Computed values

CoPd3 [R-3m] by r²SCAN -> relative change in magnetic moment per unit volumetric strain, (dM/M)/(dV/V) 0.12, hydrostatic bulk modulus 188 GPa
WCuBa2O6 [#139] by r²SCAN shifted to the HSE06 gap -> refractive index n (λ → ∞) 2.14, high-frequency dielectric constant ε∞ 4.57, refractive index n (λ = 589 nm) 2.20, zero-frequency electronic birefringence Δn(0) 0.170, Δn at 589 nm 0.214, V-number 23
Bi3Ba5F [#140] by r²SCAN+rVV10 shifted to the HSE06 gap -> calculated absorption onset energy minus bandgap 0.06 eV, direct absorption onset at α = 10 μm⁻¹ 1.48 eV, α at 589 nm (direct transitions only) 27 per μm, ideal solar cell efficiency for a 0.5 μm thick absorber with direct absorption only 29.5 %
C12H10I3N2Sb [P-1] by r²SCAN+rVV10 -> elastic stiffness constant C44 4.7 GPa, elastic stiffness constant C55 3.0 GPa, elastic stiffness constant C66 30.9 GPa, elastic stiffness constant C14 -0.4 GPa, elastic stiffness constant C15 -0.6 GPa, elastic stiffness constant C16 28.0 GPa
ordered Cs2Te0.5S0.5 [#123] by HSE06 -> calculated energy band gap 2.7 eV
Y2IrPt3Ga4 [P-4m2] by r²SCAN -> V/N 18 Å^3/atom
Ca2MgRu2 [Immm] by r²SCAN -> Ru 4d PDOS per atom integrated over occupied states 7.9, occupied Ru 4d band center relative to the Fermi level -1.87 eV
RbBSe3 [P21/c], Rb vacancy by r²SCAN+rVV10 with HSE06 band edges (remark: further charges may be stable) -> number of unpaired electrons per defect of charge 0 1, number of unpaired electrons per defect of charge -1 0.00
GaAsS3 [#36] by rev-vdW-DF2 -> calculated energy band gap 1.4 eV
C7H5ClN4O [#14] by r²SCAN+rVV10 -> nearest-neighbour C–H distance 1.08 Å, nearest-neighbour O–N distance 1.24 Å, nearest-neighbour C–N distance 1.32 Å, NN N–N separation 1.32 Å, NN C–C separation 1.39 Å, nearest-neighbour C–Cl distance 1.67 Å
CoFe3 [#139], neutral Co-on-Fe antisite defect (site 3 of 3), 32-atom supercell, Fe-rich conditions by r²SCAN (remark: doubtful: it includes the strain energy of another functional's geometry) -> formation energy E_f -0.1 eV
RhLiNa2H6 [#164] by r²SCAN shifted to the HSE06 gap -> direct absorption onset at α = 1 μm⁻¹ 4.34 eV, calculated absorption onset energy minus bandgap 0.39 eV, direct absorption onset at α = 10 μm⁻¹ 5.41 eV, α at 589 nm (direct transitions only) 0.00 per μm, ideal solar cell efficiency for a 0.5 μm thick absorber with direct absorption only 0.0 %